* Au8Sn2Ge (C2/m): DFT-r2SCAN reflectivity at 450 nm 64 %, reflectivity at 550 nm 73 %, reflectivity at 633 nm 76 %, reflectivity at 650 nm 76 %
* MgAl2Si2 (P-3m1): DFT-r2SCAN reflectivity at 450 nm 60 %, reflectivity at 550 nm 54 %, reflectivity at 633 nm 49 %, reflectivity at 650 nm 48 %
* Cu3Ag (C2/c): DFT-r2SCAN reflectivity at 450 nm 56 %, reflectivity at 550 nm 67 %, reflectivity at 633 nm 75 %, reflectivity at 650 nm 78 %
* ScIr6Ga5 (Immm): DFT-r2SCAN reflectivity at 450 nm 44 %, reflectivity at 550 nm 44 %, reflectivity at 633 nm 48 %, reflectivity at 650 nm 48 %
* CeAg2Ge2 (I4/mmm): DFT-r2SCAN reflectivity at 450 nm 47 %, reflectivity at 550 nm 49 %, reflectivity at 633 nm 52 %, reflectivity at 650 nm 52 %
* Mg2Ir2Sn (C2/c): DFT-r2SCAN reflectivity at 450 nm 45 %, reflectivity at 550 nm 47 %, reflectivity at 633 nm 49 %, reflectivity at 650 nm 50 %
* Ca2Pt4AuGa3 (P-4m2): DFT-r2SCAN reflectivity at 450 nm 51 %, reflectivity at 550 nm 59 %, reflectivity at 633 nm 61 %, reflectivity at 650 nm 62 %
* Lu3SnC (Pm-3m): DFT-r2SCAN reflectivity at 450 nm 40 %, reflectivity at 550 nm 47 %, reflectivity at 633 nm 44 %, reflectivity at 650 nm 44 %
* MgZr2C (P63/mmc): DFT-r2SCAN reflectivity at 450 nm 40 %, reflectivity at 550 nm 36 %, reflectivity at 633 nm 47 %, reflectivity at 650 nm 50 %
* HfZrSnN (P-6m2): DFT-r2SCAN reflectivity at 450 nm 57 %, reflectivity at 550 nm 54 %, reflectivity at 633 nm 51 %, reflectivity at 650 nm 51 %
* SrAu2Si2 (I4/mmm): DFT-r2SCAN reflectivity at 450 nm 48 %, reflectivity at 550 nm 41 %, reflectivity at 633 nm 47 %, reflectivity at 650 nm 48 %
* Sc3MgHf2 (P4/mmm): DFT-r2SCAN reflectivity at 450 nm 50 %, reflectivity at 550 nm 56 %, reflectivity at 633 nm 55 %, reflectivity at 650 nm 55 %